Computed values

Zn2BO4H (P21, No. 4), wavelength: 532
functional: at 532 nm, r2SCAN carried to HSE06's gap by Miller's rule
effective nonlinear optical coefficient at 532 nm maximized over phase-matching directions: 0.52 pm/V
nonlinear optical figure of merit d²/n³ for phase matching at 532 nm: 0.06 pm²/V²
Kurtz–Perry effective NLO coefficient dKP at a fundamental wavelength of 532 nm: 0.68 pm/V
max. d_SHG (all polarizations parallel, λ = 532 nm): 1.38 pm/V